First-principles data

- calcium yttrium sulfide Ca$_3$YS$_4$ (Cmmm): r²SCAN plasma frequency 3.58 eV, rms Fermi velocity 6.99 ×10⁵ m/s, resistivity times mean free path 27.1 ×10⁻¹⁶ Ω m², lowest plasma frequency 3.33 eV, highest plasma frequency 3.82 eV, resistivity times mean free path along best axis 24.6 ×10⁻¹⁶ Ω m²
- lanthanum platinum boride La$_2$Pt$_4$B (P2$_1$/m): r²SCAN plasma frequency 3.42 eV, rms Fermi velocity 5.20 ×10⁵ m/s, resistivity times mean free path 23.5 ×10⁻¹⁶ Ω m², lowest plasma frequency 1.81 eV, highest plasma frequency 3.99 eV, resistivity times mean free path along best axis 16.7 ×10⁻¹⁶ Ω m²
- Ca4PdAg2 (R-3m): r²SCAN plasma frequency 3.67 eV, rms Fermi velocity 5.57 ×10⁵ m/s, resistivity times mean free path 21.2 ×10⁻¹⁶ Ω m², lowest plasma frequency 3.50 eV, highest plasma frequency 3.76 eV, resistivity times mean free path along best axis 20.2 ×10⁻¹⁶ Ω m²
- Fe-Cu-Al compound FeCu$_3$Al$_4$ (P4/mmm): r²SCAN plasma frequency 4.73 eV, rms Fermi velocity 7.55 ×10⁵ m/s, resistivity times mean free path 18.5 ×10⁻¹⁶ Ω m², lowest plasma frequency 2.41 eV, highest plasma frequency 5.53 eV, resistivity times mean free path along best axis 14.0 ×10⁻¹⁶ Ω m²
- InSb$_2$Se (Cm): r2SCAN+rVV10 plasma frequency 2.64 eV, rms Fermi velocity 5.73 ×10⁵ m/s, resistivity times mean free path 44.4 ×10⁻¹⁶ Ω m², lowest plasma frequency 2.24 eV, highest plasma frequency 3.06 eV, resistivity times mean free path along best axis 36.2 ×10⁻¹⁶ Ω m²
- Pd-Pt-Au compound Pd$_2$PtAu$_2$ (R$\bar{3}$m): r²SCAN plasma frequency 5.16 eV, rms Fermi velocity 4.42 ×10⁵ m/s, resistivity times mean free path 9.42 ×10⁻¹⁶ Ω m², lowest plasma frequency 3.81 eV, highest plasma frequency 5.72 eV, resistivity times mean free path along best axis 7.68 ×10⁻¹⁶ Ω m²
- Sc-Pd-Sn compound Sc$_4$Pd$_{15}$Sn (P4/mmm): r²SCAN plasma frequency 3.58 eV, rms Fermi velocity 3.82 ×10⁵ m/s, resistivity times mean free path 17.5 ×10⁻¹⁶ Ω m², lowest plasma frequency 2.90 eV, highest plasma frequency 3.87 eV, resistivity times mean free path along best axis 15.7 ×10⁻¹⁶ Ω m²
- VMnFeCo (F-43m): r²SCAN plasma frequency 3.86 eV, rms Fermi velocity 4.80 ×10⁵ m/s, resistivity times mean free path 16.8 ×10⁻¹⁶ Ω m², spin polarisation of current 89 %